Calculated properties

MgZn3GeO6 (space group R3m)
functional: GGA-PBE
cell volume (hexagonal axes): 384.3 Å³
number of formula units Z: 3

Mg2AuGaSe4 (space group I-42m, tetragonal)
functional: AM05
cell volume: 414.4 Å³
number of atoms in the cell: 16
volume per atom: 25.90 Å³

BaCuSnO4 (space group I4mm, tetragonal)
functional: GGA-PBEsol
cell volume: 189.9 Å³
number of formula units Z: 2

Ca3CuO4 (space group Pmmm, orthorhombic)
functional: r²SCAN
cell volume: 102.7 Å³
number of atoms in the cell: 8

W2MoO9 (space group Cmmm, orthorhombic)
functional: PET-OMat-S (machine-learned potential)
cell volume (Z = 2): 371.9 Å³

U2N3I3 (space group Pm)
functional: rVV10
cell volume (Z = 1): 189.6 Å³
volume per atom: 23.70 Å³

Cu
functional: vdW-DF-cx
cell volume (4 atoms): 45.97 Å³
volume per atom: 11.49 Å³

Cs4PtH4 (space group P4/nmm, tetragonal)
functional: r2SCAN+rVV10
cell volume: 771.3 Å³
number of formula units Z: 2